[MS2] SnHfC2 [P-4m2]: calculated bandgap = 0.82 eV
[DFT-HSE06] CsAgCl2 [P4/nmm]: calculated bandgap = 3.70 eV [measured: CsAgCl2 (Cmcm): optical gap 4.38 eV (powder, indirect, microcrystals grown with NaCl additive (Na/Ag = 0.5), Tauc plot)]